(116)-oriented LaMgSi2 surface (I4_1/amd), terminated by Si over Si and La | r2SCAN | work function 3.74 eV
PbPt3Se2Sn (R-3m), spin-unpolarized | r²SCAN+rVV10 | mass density 12.13 g/cm3 | atomisation energy per atom 4.64 eV atom⁻¹ | electronic density of states at the Fermi level N(EF) 0.401 per eV per atom
VMnRuIr (F-43m) | r2SCAN | theoretical electronic band gap Eg with SOC included 0.00 eV
Al5C5V2 (P6_3/mmc), u: 4.4, j: 0.49, double counting: fixed, bands: r2scan, kelvin: 600 | r²SCAN+DMFT at 600 K with U = 4.4 eV, J = 0.49 eV and a fixed double counting | minimum of the magnetic-ion character at the VBM and at the CBM (DMFT, 0 if gapless or if the gap is set by a wide band) 0.00 %
Ba5Bi2OSe (P4/mmm), Br substituting for Se, 1 in 4 | PET-OMat-S (machine-learned potential) | energy of substitution -0.02 eV
Ga3Ni4Tm2 (Cmce) | r2SCAN | mass density 9.61 g/cm3 | energy above the lowest-energy combination of other phases 37 meV/atom | electronic density of states at the Fermi level N(EF) 0.51 per eV per atom
Se3Sn2 (Cc) | r²SCAN+rVV10 | convex hull distance ΔE_hull 125 meV/atom | atomisation energy per atom 3.34 eV atom⁻¹ | mass density 5.02 g/cm3 | spin-orbit-corrected formation energy per atom -0.327 eV atom⁻¹
CaCl6CrK (P-31c) | r²SCAN+U+rVV10 | electron effective mass mn* (density of states) 18 m_e | conduction-band effective DOS at 300 K 1.9e+21 per cm³ | spacing of the two lowest conduction bands in the spin channel of the CBM 0.00 eV | energy offset to the CBM of the other spin channel 1.31 eV | effective mass of holes 8.3 m_e | mdh* 9.0 m_e
ordered Sc0.5Ga0.25Al0.25N (P2/m), +1% axial strain in the [100] direction | optB88-vdW | theoretical energy gap 1.17 eV
S2SnTi (P6_3/mmc) | r2SCAN | mean energy of the filled sulfur 3p states measured from the Fermi level -3.65 eV
Pt3Sn(111) on SnO2(110) (rutile structure) | r²SCAN+rVV10 with HSE06 band edges | n-type barrier height 0.202 eV
NbO4Y (I4_1/amd), for T = 300 K | r2SCAN | median mean free path of heat carriers 6.3 nm | median phonon group velocity (heat-carrying modes) 2.8 km/s | median heat-carrier lifetime 2.2 ps